La$_3$Si$_3$Sb (space group C2/m) by DFT-r2SCAN → mean atomic volume 28 Å3/atom
TiZrTaSe$_6$ (space group P3m1) by rVV10 → mean atomic volume 24 Å3/atom